* BaAgAuSnSe4 [C2]: PET-OMat-S (machine-learned potential) unit cell volume 481.8 Å³, number of atoms in the cell 16
* C$_3$S$_8$ [P$\bar{1}$]: r²SCAN+D3(BJ) cell volume V (22 atoms) 451.0 Å³
* Sn$_2$Sb$_2$Te$_4$Se [P$\bar{3}$m1]: HSE06+D3 unit-cell volume 265.2 Å³, number of formula units Z 1, volume per atom 29.47 Å³
* orthorhombic GeSe: r²SCAN+D4 unit cell volume 191.6 Å³, number of formula units Z 4
* NiNbCl6 [P312]: r²SCAN+U unit-cell volume 207.8 Å³, number of atoms in the cell 8
* Bi$_2$Ca$_2$RbCs [P4mm]: GGA-PBEsol unit cell volume 256.8 Å³, number of formula units Z 1, volume per atom 42.79 Å³
* Al$_2$GaIn$_2$P$_5$ [Imm2]: DFT-LDA unit cell volume 434.8 Å³, number of atoms in the cell 20, volume per atom 21.74 Å³
* HfSc$_3$CsGeN$_3$ [Cmcm]: r2SCAN meta-GGA cell volume 662.0 Å³, number of atoms in the cell 36
* CuCoSi$_2$ [Pmc2$_1$]: GGA-PBEsol volume of the unit cell (Z = 2) 98.05 Å³
* SnSc$_4$GeSe$_2$ [P2/m]: DFT-LDA unit-cell volume 162.7 Å³, number of atoms in the cell 8
* IrLaGe$_2$ [Cmcm]: PET-OMat-S (machine-learned potential) unit cell volume (16 atoms) 340.3 Å³
* TiAs [P63/mmc]: SevenNet-l3i5 (machine-learned potential) unit cell volume (Z = 4) 139.8 Å³, volume per atom 17.47 Å³
* ZnSiN$_2$ [P$\bar{6}$m2]: PBE+D4 volume of the conventional unit cell (Z = 1) 45.94 Å³
* ordered Cs$_{0.5}$Na$_{2.5}$Bi [P3m1]: GGA-PBEsol unit-cell volume (8 atoms) 290.5 Å³, volume per atom 36.32 Å³
* C$_6$H$_7$NO$_3$S [P2$_1$/c]: r²SCAN+rVV10 unit cell volume 659.5 Å³, number of atoms in the cell 72
* rutile GeO2 [P42/mnm]: SevenNet-0 (machine-learned potential) cell volume V 58.49 Å³, number of formula units Z 2
* rhombohedral perovskite AlLaO$_3$: GGA-PBEsol unit cell volume (hexagonal axes, Z = 6) 323.8 Å³, volume per atom 10.79 Å³
* Sn$_3$Cs$_4$I$_2$Br$_{10}$ [Cm]: r²SCAN+rVV10 unit cell volume 1454 Å³, number of atoms in the cell 38
* CuCa$_2$O$_2$F$_2$ [I4/mmm]: HSE06 hybrid DFT unit cell volume 179.6 Å³, number of atoms in the cell 14
* SrPtSn [P213]: r2SCAN meta-GGA cell volume V (12 atoms) 341.8 Å³
* SnPbLa$_2$O$_6$ [R$\bar{3}$]: GGA-PBEsol conventional cell volume (hexagonal axes) 476.4 Å³, number of atoms in the cell 30, volume per atom 15.88 Å³
* InPtFeO$_5$ [Pbam]: r²SCAN+U unit cell volume 363.8 Å³, number of formula units Z 4, volume per atom 11.37 Å³
* ZnNiCoGe [I$\bar{4}$m2]: r2SCAN meta-GGA unit-cell volume (Z = 2) 93.18 Å³, volume per atom 11.65 Å³
* W$_3$NP [I4/mcm]: GGA-PBEsol volume of the unit cell (Z = 4) 259.9 Å³